With r2SCAN, we obtain for Sc8MnZn2 (#12) a log moment slope with log volume of 1.03 and a hydrostatic bulk modulus of 62.1 GPa.
Calculations on Mn2Pd4SnSb (#166) with r2SCAN yield a log moment slope with log volume of 0.31 and a hydrostatic bulk modulus of 132 GPa.
With r2SCAN, we obtain for MoPt12In3 (P4/mmm) a log moment slope with log volume of 1.57 and a hydrostatic bulk modulus of 230 GPa.